Computed values

Within r2SCAN+rVV10, Na<sub>2</sub>SnS<sub>3</sub> in No. 12 is found to have a crystallographic density D<sub>x</sub> of 3.46 g cm⁻³, a formation energy ΔE<sub>cp</sub> relative to the most competing phases of -56 meV atom⁻¹ and a cohesion energy of 3.55 eV atom⁻¹. Measurements on Na2SnS3 (α (low-temperature), monoclinic, C2/c) find a density of 3.43 g/cm³ (calculated from X-ray cell).